First-principles data

With DFT (r2SCAN), we obtain for PtLiTe (space group P6₃mc) a unit cell volume (6 atoms) of 117.1 Å³.

With r2SCAN+rVV10, we obtain for beta-CsBiS2 (space group P21/c) a unit cell volume (16 atoms) of 552.2 Å³.

With PET-OMat-S (machine-learned potential), we obtain for SnAs₂Se₂Te₂ (space group I-4m2) a unit cell volume of 384.4 Å³ and a number of formula units Z of 2.

With PBE+D3(BJ), we obtain for AgGaO2 (space group P4/mmm) (remark: doubtful) a unit cell volume (4 atoms) of 51.58 Å³ and a volume per atom of 12.89 Å³.

With hybrid DFT (HSE06), we obtain for GaZn₂AgO₄ (space group I-42m) a unit cell volume (16 atoms) of 204.3 Å³.

With HSE06+D3, we obtain for C₁₈H₂₂As₂O₄ (space group P-1) a unit cell volume of 470.9 Å³ and a number of formula units Z of 1.

Calculations on CuPt-ordered Ga₀.₅Al₀.₅As with MACE-MPA-0 (machine-learned potential) yield a unit cell volume (hexagonal axes, 12 atoms) of 282.3 Å³.

Calculations on CeAsP₄ (space group P2₁/m) with DFT (r2SCAN) yield a unit cell volume (12 atoms) of 270.2 Å³.

Calculations on SnZrO₄ (space group Pmma) with hybrid DFT (HSE06) yield a unit cell volume (Z = 4) of 297.6 Å³.

Calculations on Ag₄Cu₄Co (space group I4/mmm) with hybrid DFT (HSE06) (remark: not the ground state) yield a unit cell volume of 266.1 Å³ and a number of atoms in the cell of 18.

Calculations on Sc₂GaInO₆ (space group Cm) with DFT-PBE yield a unit cell volume of 244.7 Å³ and a number of formula units Z of 2.

Calculations on ordered SnSe₀.₅S₀.₅ (space group I4₁/amd) with AM05 yield a unit cell volume of 413.1 Å³ and a number of atoms in the cell of 16.

Calculations on Zn₃Hg₂Se₃STe (space group Pm) with DFT (r2SCAN) yield a unit cell volume of 517.5 Å³, a number of formula units Z of 2 and a volume per atom of 25.88 Å³.

Calculations on P₃O₄F₅ (space group Cm) with r2SCAN+D4 yield a unit cell volume of 379.4 Å³ and a number of atoms in the cell of 24.

Calculations on Cu₂PdSb₂ (space group P6₃/mmc) with r2SCAN+rVV10 yield a unit cell volume of 541.8 Å³ and a number of formula units Z of 6.

With PET-OMat-S (machine-learned potential), we obtain for strontium (space group Fm-3m) a unit cell volume of 219.5 Å³ and a number of atoms in the cell of 4.

Calculations on MnCa₂B₂O₆ (space group P2₁/c) with PBE+U yield a unit cell volume of 268.2 Å³ and a number of atoms in the cell of 22.

With DFT (r2SCAN), we obtain for GaPtTa₆ (space group Pm-3) a unit cell volume (Z = 1) of 137.7 Å³ and a volume per atom of 17.21 Å³.

With hybrid DFT (HSE06), we obtain for AlMg₄Ir₄B (space group C2/m) a unit cell volume (Z = 2) of 312.1 Å³ and a volume per atom of 15.61 Å³.

Calculations on YPo (space group Fm-3m) with PET-MAD-S 1.6 (machine-learned potential) yield a unit cell volume of 253.4 Å³, a number of formula units Z of 4 and a volume per atom of 31.67 Å³.

With optB88-vdW, we obtain for Sn₃MgO₄ (space group P4mm) a unit cell volume (8 atoms) of 147.8 Å³ and a volume per atom of 18.48 Å³.

With LAK, we obtain for AlBNAs (space group P3m1) a unit cell volume of 50.37 Å³ and a number of atoms in the cell of 4.

Calculations on Pt₃Fr₅N₃ (space group P-62m) with r2SCAN+rVV10 yield a unit cell volume of 336.8 Å³ and a number of atoms in the cell of 11.

With DFT (r2SCAN), we obtain for Be12BC7 (space group R-3) a unit cell volume (hexagonal axes) of 817.2 Å³ and a number of atoms in the cell of 120.

With DFT (r2SCAN), we obtain for In₂AgLiTe₄ (space group I-42m) a unit cell volume (Z = 2) of 536.0 Å³.

Calculations on dialuminum trisulfide (space group C2/m) with optB88-vdW yield a unit cell volume (20 atoms) of 364.0 Å³.

Calculations on TaSiC2 (space group P63mc) with DFT-PBE yield a unit cell volume of 99.46 Å³, a number of formula units Z of 2 and a volume per atom of 12.43 Å³.

Calculations on TiAl₂Te₅ (space group P-1) with r2SCAN+rVV10 yield a unit cell volume of 1026 Å³ and a number of formula units Z of 4.

Calculations on Ni₅Co₂ (space group C2/c) with DFT (r2SCAN) yield a unit cell volume (Z = 4) of 296.0 Å³.

Calculations on PbGeCTe (space group R3m) with DFT (LDA) yield a unit cell volume (hexagonal axes, 12 atoms) of 249.4 Å³.

Calculations on BaAs (space group P-62m) with DFT-PBEsol yield a unit cell volume of 418.3 Å³ and a number of atoms in the cell of 12.

With PET-OMat-S+D3(BJ) (machine-learned potential), we obtain for Xe (space group P63/mmc) a unit cell volume (2 atoms) of 126.2 Å³.